First-principles data

diamond-cubic Ge, migration of the tantalum interstitial, +2 charge state, unpaired electrons: 3 by HSE06 hybrid DFT → migration energy E_m for 3D transport 1.42 eV
α-quartz SiO2, migration of the zinc interstitial, neutral by r2SCAN meta-GGA → [0 0 1] migration barrier 0.10 eV, upper limit on E_mig for 3D diffusion 0.79 eV